Computed values

N2O4 [P-1] by r2SCAN+rVV10 => hole eff. mass (25° from ab-plane normal) 0.58 m0, effective hole mass along a direction 21° from the a axis 6.2 m0, m_h* (2° from b*) 36 m0
tetragonal InSn2Se4 [I-42d, no. 122], at 300 K by r2SCAN+rVV10 (remark: metallic, and in good metals electrons carry most of the heat; the lattice part leaves out scattering by electrons, so may be too high) => lattice thermal conductivity 0.66 W/(m K), monoisotopic lattice thermal conductivity 0.66 W/(m K), polycrystalline lattice thermal conductivity (100 nm grain size) 0.56 W/(m K), lattice component of thermal diffusivity 0.46 mm²/s, heat capacity at constant volume (C_v) 1.44 MJ/(m³ K), anharmonic phonon linewidth as a percentage of phonon frequency (weighted by heat capacity) 4.7
C7BrF4N [Pna21], at 3 GPa by HSE06+D3 => electron band mass 2.65 m0
ZrCoIrIn [F-43m] by r2SCAN => imaginary part of the interband dielectric function at 0.5 eV 41, imaginary part of the interband dielectric function at 0.75 eV 23, imaginary part of the interband dielectric function at 1 eV 11, imaginary part of the interband dielectric function at 1.25 eV 14, imaginary part of the interband dielectric function at 1.5 eV 14, imaginary part of the interband dielectric function at 2 eV 12
orthorhombic CuMnZrS4 [Imma, no. 74], substitutional As impurity at the S site (next to 1 Cu, 1 Mn and 2 Zr), 1 in 16 by PBEsol => N(E) within ~0.4 eV of E_F 0.454 states/eV per atom, DOS spin polarization near E_F 0.79 %, total magnetization of the cell 13.02 Bohr magnetons, largest on-site spin moment 3.278 Bohr magnetons
monoclinic ZrSi2O6 [C2/c, no. 15], Li interstitial by r2SCAN, against HSE06's band edges => donor ionization energy 1.63 eV, deepest defect level measured from the nearest band edge 1.63 eV
monoclinic BiRuO4 [C2/c, no. 15], at 600 K by r2SCAN => κ_L along a 3.1 W/(m K), lattice thermal conductivity along [010] 2.2 W/(m K), lattice thermal conductivity along [001] 3.3 W/(m K)
tetragonal Ca5MgZn2 [I4/mcm, no. 140], (001)-oriented surface, terminated by half a plane of Mg, with 2 Ca beneath by r2SCAN => perpendicular relaxation of the outermost magnesium atoms away from the slab's central plane -0.28 Å
Bi2Si3O9 [P63/m], Rh substituting for Bi, 1 in 4 by HSE06 => a 6.683 Å, c lattice constant 9.658 Å, mean dopant–neighbour distance over the 3 closest atoms 1.932 Å, per-atom volume change ΔV/V_0 -4.975 %
triclinic Bi2FeGaO6 [P1, no. 1] by r2SCAN => mean Fe spin magnetic moment including the spin polarization it induces 4.87 Bohr magnetons
AuCu I, substitutional Ga impurity at the Cu site, 1 in 16 by BEEF-vdW => N(E) within ~0.4 eV of E_F 0.296 states/eV per atom
monoclinic Ba2VS4 [P2_1/m, no. 11], (10-1)-oriented surface, Ba-terminated, with S beneath, from the bulk band edges by HSE06 => surface electron affinity 2.42 eV